AlVO4 (C2221), (110) surface, ending in O over AlVO2, from the bulk band edges | hybrid DFT (HSE06) | surface electron affinity 4.6 eV
(001) Cu2UO2(PO4)2 surface (C2/m), terminated by half a plane of Cu over O, from the bulk band edges | DFT (r2SCAN) | surface electron affinity 5.5 eV
(110) ordered Mg0.5Zn0.5O surface (Pna2_1), terminated by ZnO over MgO, from the bulk band edges | DFT (r2SCAN) | surface electron affinity 3.4 eV
(010) BaCu2P4 surface (Fddd), 5.0 Å film | r2SCAN+SOC | surface electron affinity 3.5 eV
(210) TiGeVO6 surface (P4_2nm), terminated by 3 O over 3 O, TiGeV and 3 O, from the bulk band edges | r2SCAN+U | surface electron affinity 5.6 eV
ordered ScOCl0.5Br0.5, Se atom occupying a Br lattice site in a sheet, 1 in 4 | MS-PBEl (remark: doubtful) | electron affinity 6.2 eV
Ti2VO5 (C2/c), (132) surface, ending in Ti2VO5 over Ti2VO5, from the bulk band edges | r2SCAN+U | surface electron affinity 3.9 eV
Ca3CoIrO6 (R-3c), (10-11) surface, ending in O over CaCo, from the bulk band edges | hybrid DFT (HSE06) | surface electron affinity 3.0 eV
(110) ordered Mg0.5Zn0.5S surface (I-42d), 3.9 Å film | DFT (PBEsol) | surface electron affinity 3.3 eV
Sr2BiV3O11 (P-1), (001) surface, ending in O over O and SrBiO, from the bulk band edges | hybrid DFT (HSE06) | surface electron affinity 3.0 eV
Sr4PbS5 (I4/m), (110) surface, 20.0 Å film | BLYP | surface electron affinity 1.0 eV
Ba3WO6 (R-3), (21-34) surface, ending in Ba over Ba2O6, from the bulk band edges | hybrid DFT (HSE06) | surface electron affinity 0.6 eV
(010) TlBi2Cl7 surface (P-1), terminated by Cl over Cl and Cl, from the bulk band edges | r2SCAN+rVV10 | surface electron affinity 4.0 eV
(10-1) Ba3Si4P6 surface (P2_1/m), terminated by half a plane of Ba over Si, from the bulk band edges | DFT (r2SCAN) | surface electron affinity 2.0 eV
KTaO3 (potassium tantalate) (R-3), (11-20) slab, 10.9 Å film | DFT (r2SCAN) | surface electron affinity 1.8 eV
(100) BaAgF5 surface (P-1), 8.3 Å film | vdW-DF2 | surface electron affinity 6.1 eV
(110) Cu2GaBS4 surface (I-4), terminated by S over CuGa, from the bulk band edges | DFT (r2SCAN) | surface electron affinity 3.2 eV
(130) YMgInTe3 surface (Cmcm), terminated by Mg over In, from the bulk band edges | hybrid DFT (HSE06) | surface electron affinity 3.1 eV
(100) Gd4GeO8 surface (Pnma), terminated by 2 O over Gd and Ge, from the bulk band edges | DFT (r2SCAN) | surface electron affinity 1.9 eV
(11-20) Ca3MoO6 surface (R-3), terminated by O (out of CaO2) over 2 Ca, from the bulk band edges | DFT (r2SCAN) | surface electron affinity 2.1 eV
ScOI (scandium oxyiodide) (C2/m), nanosheet, 2 layers | r2SCAN+D3(BJ) | surface electron affinity 3.7 eV
(010) NaBeB3O6 surface (Pna2_1), terminated by O over Be, from the bulk band edges | DFT (r2SCAN) | surface electron affinity 1.6 eV
Rb2HgO2 (I4/mmm), (110) surface, 11.6 Å film | DFT (PBEsol) | surface electron affinity 1.7 eV
(100) ordered Hg0.5Cd0.5Te surface (P-4m2), terminated by half a plane of HgTe over CdTe, from the bulk band edges | r2SCAN+rVV10 | surface electron affinity 5.0 eV
(110) Pb2HgO2Cl2 surface (C2/m), 7.3 Å film | SCAN+rVV10 | surface electron affinity 3.8 eV
(100) Ba4InNbO8 surface (Cmmm), terminated by 2 O over Ba4InNbO4, from the bulk band edges | hybrid DFT (HSE06) | surface electron affinity 1.4 eV
CoCrO4 (cobalt chromate) (Cmcm), (112) slab, terminated by O over O, O and CrO, from the bulk band edges | hybrid DFT (HSE06) | surface electron affinity 5.5 eV
HfSn4SSe9, nanosheet | r2SCAN+rVV10 (remark: doubtful) | electron affinity 5.6 eV
(10-12) ordered Cd0.5Zn0.5Te surface (P3m1), terminated by half a plane of Te over Zn, from the bulk band edges | hybrid DFT (HSE06) | surface electron affinity 4.4 eV
(001) C12H10O2PbS2 surface (P2_1/c), terminated by H over H (out of HO), half a plane of H2C4, O (out of HO), C and C, from the bulk band edges | hybrid DFT (HSE06) | surface electron affinity 3.2 eV
(101) AgRh(SO4)2 surface (C2/m), terminated by O over 3 O, from the bulk band edges | hybrid DFT (HSE06) | surface electron affinity 5.1 eV
(110) CsLiPbSe2 surface (C2/m), 8.6 Å film | DFT (PBEsol) | surface electron affinity 2.0 eV